First-principles data

crystal, symmetry, system, method, remark, result, experiment
amorphous Te0.55Ge0.27Sb0.18, -, -, r2SCAN+rVV10, a learned potential made the glass, mass density 5.62 g/cm3, -
lithium aluminum selenide LiAlSe2, "I-42d, No. 122", -, DFT (PBEsol), -, ρ 3.478 g/cm3; average nearest-neighbor distance 2.431 Å; lattice parameter a 5.851 Å; unit-cell parameter c 10.70 Å; average distance from the Li site to its 4 nearest neighbors 2.535 Å, -
intermetallic MgCdY6Sn4, "P4/mmm, No. 123", -, DFT (PBEsol), -, ρ 6.166 g/cm3; average nearest-neighbor distance 3.207 Å; lattice parameter a 3.746 Å; unit-cell parameter c 21.97 Å; average distance from the Sn site to its 8 nearest neighbors 3.230 Å, -
Sn3TiCa4Si4O20, "P-1, No. 2", -, r2SCAN+rVV10, -, ρ 4.33 g/cm3; energy relative to the most stable decomposition products 1 meV/atom; cohesive energy per atom 6.09 eV atom⁻¹, -
amorphous Si0.51Al0.41Ti0.08O1.79, -, -, a learned potential, -, mass density 2.475 g/cm3; atomic number density 71.918 atoms/nm³; mean cation coordination number 4.166, -
Sc3Zr3FeSb2, P-62m, -, r2SCAN meta-GGA, -, ρ 5.89 g/cm3, -
SbAsS3, "P21/c, No. 14", -, r2SCAN+rVV10, -, ρ 3.91 g/cm3; energy relative to the most stable decomposition products 18 meV/atom; cohesive energy per atom 3.25 eV atom⁻¹, density 3.92 g/cm³ (getchellite)
HgCu2GeTe4, "I-4, No. 82", -, r2SCAN+rVV10, -, ρ 6.69 g/cm3; energy relative to the most stable decomposition products 16 meV/atom; cohesive energy per atom 2.99 eV atom⁻¹, "HgCu2GeTe4 (stannite, I-42m): density 6.783 g/cm³ (300 K, X-ray)"
SiC2N4, "Pn-3m, No. 224", +1% biaxial strain in the (001) plane, HSE06 hybrid DFT, -, ρ 1.231 g/cm3; average nearest-neighbor distance 1.267 Å; smallest first-neighbour distance of carbon 1.199 Å; maximum first-shell bond length around carbon 1.199 Å; out-of-plane strain normal to (001) -2.098 %, -
magnesium cobalt palladium oxide MgCoPdO3, "Cm, No. 8", -, r2SCAN+U, -, ρ 6.39 g/cm3; energy relative to the most stable decomposition products 136 meV/atom, -
scandium nickel germanide Sc5Ni4Ge6, "Immm, No. 71", -, r2SCAN+rVV10, -, ρ 6.20 g/cm3; energy relative to the most stable decomposition products 9 meV/atom; cohesive energy per atom 5.15 eV atom⁻¹; density of states at the Fermi energy 0.29 per eV per atom, -
Sc6Se2S, "P-31m, No. 162", -, r2SCAN+rVV10, -, ρ 3.89 g/cm3; energy relative to the most stable decomposition products 74 meV/atom; cohesive energy per atom 5.01 eV atom⁻¹; density of states at the Fermi energy 0.64 per eV per atom, -